[r2SCAN+rVV10] NiTeS (space group No. 156): layer strain when freed = -3.4 %, layer spacing in the crystal = 4.94 Å, shortest contact between layers = 3.23 Å